Simulation summary

Crystal, Symmetry, Functional, Remark, Result
Cr1 Mn2 S6 Sb1, C2/c, r2SCAN+U+rVV10, -, unit cell volume (Z = 8) 1644 Å³
Ta4SeS, P4mm, PET-MAD-S 1.6 (machine-learned potential), -, volume of the unit cell 110.1 Å³; number of atoms in the cell 6
Al1 As7 In6, I-4m2, r2SCAN meta-GGA, -, unit-cell volume 773.0 Å³; number of atoms in the cell 28
Cl6 Cs2 Pt1, Fm-3m, MACE-MPA-0 (machine-learned potential), -, volume of the unit cell (Z = 4) 1224 Å³
Fe3Pd3Pt2Ni2, Pm, GGA-PBEsol, -, cell volume V (Z = 1) 131.3 Å³
Fe1 P3, Im-3, r2SCAN meta-GGA, -, unit cell volume 471.4 Å³; number of atoms in the cell 32
PbThSi2O8, I-4m2, r2SCAN+rVV10, -, unit cell volume 303.6 Å³; number of atoms in the cell 24
LiBiS2, I41/amd, GGA-PBE, -, unit-cell volume 350.6 Å³; number of atoms in the cell 16
Cr1 Rh1 Ta1 Ti1, P4mm, r2SCAN meta-GGA, -, conventional cell volume (Z = 1) 58.64 Å³
K3 O8 Se2 Tl1, P-3m1, r2SCAN meta-GGA, -, conventional cell volume 255.9 Å³; number of formula units Z 1
Gd4 Mg1 Ru1, F-43m, r2SCAN meta-GGA, -, cell volume V 2663 Å³; number of formula units Z 16
Bi1 Nb1 Se4, Cmmm, GGA-PBE, -, volume of the unit cell (12 atoms) 349.5 Å³
Ac1 Bi1 Cs2 Te4, P2/m, revPBE0, -, unit cell volume 359.0 Å³; number of atoms in the cell 8
Ca1 Cu1 La1 Ru1, Amm2, r2SCAN meta-GGA, -, cell volume (Z = 2) 186.4 Å³
Cd2 S3 Se1 Zn2, P3m1, MACE-MPA-0 (machine-learned potential), -, volume of the conventional unit cell 192.9 Å³; number of formula units Z 1; volume per atom 24.11 Å³
ε-Ti2N, P42/mnm, SevenNet-0 (machine-learned potential), -, unit-cell volume (Z = 2) 74.65 Å³
Mg1 O2 Zn1, P3m1, MACE-MPA-0 (machine-learned potential), -, cell volume (12 atoms) 147.3 Å³
TaNiB, Cmcm, r2SCAN meta-GGA, -, volume of the conventional unit cell 131.8 Å³; number of atoms in the cell 12; volume per atom 10.98 Å³
Ga1 Rh1 Y1, Pnma, PET-OMAD-S (machine-learned potential), -, volume of the conventional unit cell (Z = 4) 220.0 Å³
Mg2 S1 Se1, P-4m2, DFT-LDA, -, conventional cell volume 96.40 Å³; number of atoms in the cell 4
Al4 Ba1 Ga2, Cmmm, r2SCAN+SOC, -, volume of the unit cell 294.9 Å³; number of formula units Z 2
ZrNbGe4, F222, PET-MAD-S 1.6 (machine-learned potential), -, unit cell volume (Z = 4) 410.6 Å³
K2 O3 Ti1, Cmcm, r2SCAN meta-GGA, -, unit cell volume 379.9 Å³; number of formula units Z 4
Co3 Ge2 Mn3 Si1 Zr3, Imm2, GGA-PBEsol, -, unit cell volume (Z = 2) 314.5 Å³; volume per atom 13.10 Å³
As11 Br12 Rh1 S12, P1, HSE06+D3, -, cell volume 848.2 Å³; number of atoms in the cell 36
Al2 Cu2 S3 Te1, C2, r2SCAN meta-GGA, -, conventional cell volume 325.8 Å³; number of formula units Z 2
Se4 Ti1 W1, Cmmm, GFN1-xTB (tight binding), -, cell volume V (12 atoms) 256.5 Å³
F6 Ni1 Pb1, R-3, GGA-PBEsol, -, "cell volume V (hexagonal axes, Z = 3) 327.3 Å³"
N2 Y1 Zr1, P4/mmm, r2SCAN meta-GGA, -, cell volume 52.76 Å³; number of formula units Z 1
Ca4 Cl1 I1 P2, R-3m, r2SCAN meta-GGA, -, cell volume V (hexagonal axes) 663.9 Å³; number of formula units Z 3
Ag1 O2 Y1, P63/mmc, r2SCAN meta-GGA, -, unit cell volume 131.9 Å³; number of atoms in the cell 8; volume per atom 16.49 Å³
Ba2HfO4, I4/mmm, GGA-PBEsol, doubtful: two programs disagree under PBEsol, cell volume V (14 atoms) 231.7 Å³; volume per atom 16.55 Å³